Simulation summary

ZnS (space group P42/mnm) / PBEsol / conventional cell volume (Z = 4): 161.8 Å³
Ba2Ga3Al4Ge (space group P-4m2) / HSE06 / unit-cell volume (10 atoms): 227.8 Å³ / volume per atom: 22.78 Å³
ordered In<sub>0.75</sub>Ga<sub>0.25</sub>N (space group Pm) / GFN1-xTB (tight binding) / volume of the unit cell: 128.8 Å³ / number of atoms in the cell: 8 / volume per atom: 16.10 Å³
Cd<sub>3</sub>MnSe<sub>4</sub> (space group Pmm2) / MACE-MPA-0 (machine-learned potential) / unit-cell volume: 233.8 Å³ / number of atoms in the cell: 8
Hf<sub>4</sub>SnC<sub>3</sub> (space group P6<sub>3</sub>/mmc) / r²SCAN / unit cell volume (Z = 2): 238.6 Å³ / volume per atom: 14.91 Å³
AuCu3-type ScIn<sub>3</sub> (space group Pm-3m) / r²SCAN+rVV10 / unit cell volume (4 atoms): 89.08 Å³
YMo<sub>2</sub>N<sub>5</sub> (space group C2/c) / r²SCAN+rVV10 / unit cell volume: 686.7 Å³ / number of formula units Z: 8
O1-lithium titanium disulfide / r²SCAN / cell volume V (4 atoms): 63.49 Å³ / volume per atom: 15.87 Å³
Ni<sub>8</sub>FeS<sub>8</sub> (space group Fm-3m) / r²SCAN / unit-cell volume: 998.9 Å³ / number of atoms in the cell: 68 / volume per atom: 14.69 Å³
PtSbAs (space group P2<sub>1</sub>3) / PBEsol / unit-cell volume (Z = 4): 241.1 Å³
Rh4AuPb3 (space group P4/mmm) / PBEsol / volume of the conventional unit cell: 139.1 Å³ / number of atoms in the cell: 8
YInAlGaO<sub>6</sub> (space group R3) / PET-OMat-S (machine-learned potential) / conventional cell volume (hexagonal axes): 332.6 Å³ / number of atoms in the cell: 30 / volume per atom: 11.09 Å³